{"compound": "BaSi₂", "space_group": "P4₃32, No. 212", "system": "Sc atom occupying a Ba lattice site (Sc_Ba), 1 in 8", "method": "HSE06", "remark": "doubtful: it includes the strain energy of another functional's geometry", "substitution energy [eV]": 1.29}
{"compound": "GaAl₂BAs₄", "space_group": "R3m, No. 160", "system": "Si atom occupying a Ga lattice site (Si_Ga), 1 in 4", "method": "r2SCAN", "remark": "doubtful", "substitution energy [eV]": 1.47}
{"compound": "ZrRuP", "space_group": "P31m", "system": "As substituting for P (next to 3 Ru and 6 Zr), 1 in 9", "method": "LAK", "remark": "doubtful: it includes the strain energy of another functional's geometry", "substitution energy [eV]": 0.76}
{"compound": "Ga₃AlP₃As", "space_group": "Pmm2, No. 25", "system": "Te atom occupying a P lattice site (Te_P) (site 3 of 6), 1 in 12", "method": "PBEsol", "substitution energy [eV]": 1.42}
{"compound": "corundum-type V2O3", "space_group": "R-3c", "system": "Sn substituting for V, 1 in 16", "method": "r2SCAN", "substitution energy [eV]": 3.31}
{"compound": "HfGa2-type TiAl₂", "system": "vanadium atom occupying a Ti lattice site, 1 in 8", "method": "PET-OMat-S (machine-learned potential)", "substitution energy [eV]": 0.74}
{"compound": "ScIn₃Al₄N₈", "space_group": "P3m1, No. 156", "system": "Pb atom occupying an In lattice site (Pb_In) (site 3 of 3), 1 in 9", "method": "MS-B86bl", "remark": "doubtful: it includes the strain energy of another functional's geometry", "substitution energy [eV]": 2.20}
{"compound": "W₂S₃Se", "space_group": "P3m1, No. 156", "system": "P atom occupying a Se lattice site (P_Se), 1 in 4", "method": "LDA", "remark": "doubtful: it includes the strain energy of another functional's geometry", "substitution energy [eV]": 1.15}
{"compound": "Hf₅TiN₆", "space_group": "R32, No. 155", "system": "Pb atom occupying a Hf lattice site (Pb_Hf) (site 1 of 2), 1 in 20", "method": "r2SCAN", "remark": "doubtful: two programs disagree under PBEsol", "substitution energy [eV]": 7.25}
{"compound": "Ir2Ni5Ga", "space_group": "Fmmm", "system": "Ge substituting for Ga, 1 in 4", "method": "optB88-vdW", "remark": "doubtful: it includes the strain energy of another functional's geometry", "substitution energy [eV]": 0.60}
{"compound": "Mg3CrPt12", "space_group": "P4/mmm", "system": "Zn substituting for Mg (site 1 of 2), 1 in 6", "method": "PBEsol", "substitution energy [eV]": 1.00}
{"compound": "Cs₂SiH₆", "space_group": "Fm-3m, No. 225", "system": "Ga atom occupying a Si lattice site (Ga_Si), 1 in 8", "method": "MACE-MPA-0 (machine-learned potential)", "substitution energy [eV]": 1.60}
{"compound": "Sc₄Pd₂AuIn", "space_group": "R-3m, No. 166", "system": "Ni atom occupying a Pd lattice site (Ni_Pd), 1 in 8", "method": "r2SCAN", "substitution energy [eV]": 1.08}
{"compound": "HgZn2Se3", "space_group": "Cc", "system": "Bi substituting for Hg, 1 in 6", "method": "r²SCAN+SOC", "remark": "doubtful: it includes the strain energy of another functional's geometry", "substitution energy [eV]": 1.58}
{"compound": "As₄Se₃", "space_group": "R-3m, No. 166", "system": "Pb atom occupying an As lattice site (Pb_As) (3-fold site), 1 in 28", "method": "PET-OMat-S (machine-learned potential)", "remark": "doubtful: it includes the strain energy of another functional's geometry", "substitution energy [eV]": 0.06}
{"compound": "Cu₄O₃", "space_group": "I4₁/amd, No. 141", "system": "Cl atom occupying an O lattice site (Cl_O) (site 1 of 2), 1 in 12", "method": "SevenNet-0 (machine-learned potential)", "substitution energy [eV]": 1.78}